{"formula": "Sr2Pd6GaSi", "sg": "#12", "xc": "DFT-r2SCAN", "energy above the convex hull [meV atom⁻¹]": 72, "cohesive energy [eV per atom]": 4.25, "density of states at the Fermi energy [per eV per atom]": 0.31, "Sommerfeld constant without mass enhancement [mJ/(mol K²)]": 7.3, "calculated density [g/cm^3]": 7.41}
{"formula": "Sr3HgF8", "sg": "#221", "xc": "DFT-r2SCAN", "mean linear expansion coefficient α at room temperature [10⁻⁶/K]": 18.03, "Grüneisen parameter at room temperature": 1.858, "C_p(300 K) [J/(mol K)]": 280.3, "entropy at 298.15 K [J/(mol K)]": 342.5}
{"formula": "Mn5Si", "sg": "#38", "xc": "DFT-r2SCAN", "energy above the convex hull [meV atom⁻¹]": 44, "cohesive energy [eV per atom]": 3.61, "density of states at the Fermi energy [per eV per atom]": 0.51, "Sommerfeld constant without mass enhancement [mJ/(mol K²)]": 7.26, "calculated density [g/cm^3]": 6.35}
{"formula": "Ti2Ta2Nb3", "sg": "#12", "xc": "DFT-r2SCAN", "energy above the convex hull [meV atom⁻¹]": 54, "cohesive energy [eV per atom]": 6.32, "density of states at the Fermi energy [per eV per atom]": 1.56, "Sommerfeld constant without mass enhancement [mJ/(mol K²)]": 25.83, "calculated density [g/cm^3]": 9.84, "SOC-corrected formation energy [eV per atom]": 0.048}
{"formula": "Cu3Au-type ScPt3", "xc": "a learned potential, harmonic, on a structure that the potential relaxed and DFT didn't", "ω_upper/ω_lower of the lowest phonon gap (MLIP, 1 if none)": 1.21, "zero-point energy from a machine-learned potential [meV atom⁻¹]": 28.9, "vibrational entropy at 298 K from a machine-learning potential [J/(mol K)]": 139.6}
{"formula": "Hf4FeCuP2", "sg": "#6", "xc": "PBEsol+DMFT", "electronic specific heat coefficient [mJ/(mol K²)]": 13.856}
{"formula": "Y3Sc3IrSi2", "sg": "#189", "xc": "DFT-r2SCAN", "energy above the convex hull [meV atom⁻¹]": 0.0, "cohesive energy [eV per atom]": 5.32, "density of states at the Fermi energy [per eV per atom]": 0.68, "Sommerfeld constant without mass enhancement [mJ/(mol K²)]": 14.49, "calculated density [g/cm^3]": 5.31, "SOC-corrected formation energy [eV per atom]": -0.778}
{"formula": "Ti6GaSb", "sg": "Pm-3", "xc": "PBEsol+DMFT", "electronic specific heat coefficient [mJ/(mol K²)]": 35.936}